| Crystal | Symmetry | Functional | Result |
|---|---|---|---|
| trigonal HfTa3C2N2 | P3m1 | GGA-PBEsol | unit cell volume (8 atoms) 91.12 Å³ |
| LaMgTl | P-62m | r²SCAN | unit cell volume 257.8 Å³; number of formula units Z 3; volume per atom 28.65 Å³ |